{"compound": "ordered ZnTe0.25Se0.75", "space_group": "P-43m, cubic", "system": "hydrogen interstitial (H(i)), in the growth that favours it most", "method": "r2SCAN+rVV10 with HSE06 band edges", "formation energy with Fermi level at valence band top (charge +1) [eV]": 0.93, "formation energy with Fermi level at valence band top (charge 0) [eV]": 2.70, "formation energy with Fermi level at valence band top (charge -1) [eV]": 3.34}
{"compound": "IrPTe", "space_group": "Pmn2_1, orthorhombic", "method": "r2SCAN", "energy above hull [meV/atom]": 46, "cohesive energy [eV/atom]": 4.80, "density [g/cm³]": 10.08, "formation energy with spin-orbit coupling [eV/atom]": -0.527}
{"compound": "wurtzite GaN", "space_group": "P63mc", "system": "Ga vacancy", "method": "HSE06", "emission width at 300 K (electron capture at charge 0) [eV]": 0.42}
{"compound": "B20 MnGe", "system": "(210) surface plane", "method": "PBEsol", "surface energy [J/m²]": 1.8}